DFT results

HSE06 run on corundum aluminium oxide, Hf_i diffusion, q=+2 (remark: this method missed its lab check) finished: ΔE_m ([0 0 1] direction) = 2.85 eV